DFT results

Y6ScInN8 in P2/m, monoclinic by DFT (PBEsol) → unit cell volume 219.1 Å³, number of formula units Z 1
BaFe2P2O8 in R-3, rhombohedral by CHGNet 0.3.0 (machine-learned potential) → unit cell volume (hexagonal axes, 39 atoms) 506.1 Å³
Au2In4GaAl in Amm2, orthorhombic by r2SCAN meta-GGA → unit cell volume 358.7 Å³, number of formula units Z 2
WRu6 in Immm, orthorhombic by r2SCAN meta-GGA → unit cell volume 197.2 Å³, number of atoms in the cell 14
CdZn3O4 in R-3m, rhombohedral by DFT (PBEsol) → unit cell volume (hexagonal axes, 24 atoms) 250.8 Å³
Mo6Fe4Ni2C in Fd-3m by DFT (PBE) → unit cell volume 1306 Å³, number of formula units Z 8, volume per atom 12.56 Å³
Co3PtSe4S4 in C2/m, monoclinic by r²SCAN+rVV10 → unit cell volume (Z = 2) 409.1 Å³, volume per atom 17.05 Å³
Ba2Zn2Al in C2/m, monoclinic by r2SCAN meta-GGA → unit cell volume 596.4 Å³, number of formula units Z 4
Li3O in R-3, rhombohedral by r2SCAN meta-GGA → unit cell volume (hexagonal axes, 24 atoms) 356.4 Å³, volume per atom 14.85 Å³
BS in R3m, rhombohedral by r²SCAN+rVV10 → unit cell volume (hexagonal axes) 165.1 Å³, number of formula units Z 6, volume per atom 13.76 Å³
EuS2 in I4/mcm, tetragonal by r²SCAN+rVV10 → unit cell volume 264.1 Å³, number of atoms in the cell 12, volume per atom 22.01 Å³
Ba2SnTiO6 in P4mm, tetragonal by DFT (PBE) → unit cell volume 140.9 Å³, number of atoms in the cell 10
orthorhombic PtGe by PET-MAD-S 1.6 (machine-learned potential) → unit cell volume (Z = 4) 131.5 Å³
BiSeBr in P3m1, trigonal by r²SCAN+rVV10 → unit cell volume 94.85 Å³, number of formula units Z 1
PbTiO3 in Amm2 by MS2 → unit cell volume 123.2 Å³, number of atoms in the cell 10
CaPtSi in Pnma, orthorhombic by SevenNet-l3i5 (machine-learned potential) → unit cell volume 227.3 Å³, number of formula units Z 4